compound, symmetry, theory, result
Al4NP3, "Amm2, #38", DFT-r2SCAN, conventional cell volume (16 atoms) 280.6 Å³
scandium tantalate, "P-4m2, #115", DFT-r2SCAN, cell volume V 63.45 Å³; number of atoms in the cell 6; volume per atom 10.58 Å³
BiCuS2, "Pnma, #62", r²SCANh, cell volume V 351.8 Å³; number of atoms in the cell 16; volume per atom 21.99 Å³
Hg5S2Se2Te, "Imm2, #44", DFT-r2SCAN, unit cell volume 584.3 Å³; number of formula units Z 2
Cd4ZnSeS4, "Cm, #8", SevenNet-l3i5 (machine-learned potential), cell volume V 511.0 Å³; number of formula units Z 2
Sn2GeCSi4O16, "C2, #5", MACE-MPA-0 (machine-learned potential), volume of the conventional unit cell 718.0 Å³; number of formula units Z 2; volume per atom 14.96 Å³
CaCd4Te5, "I-4m2, #119", r²SCAN+rVV10, volume of the conventional unit cell (Z = 2) 725.6 Å³
ZrCrSb, Pnma, r²SCAN+rVV10, conventional cell volume (Z = 4) 236.7 Å³